DFT results

monoclinic Fe2ZnRb4GeS8 in P2 was studied in r2SCAN, where its mass density equals 3.15 g/cm^3, its energy above the convex hull of competing phases equals 18 meV atom⁻¹ and its atomisation energy per atom equals 3.64 eV/atom.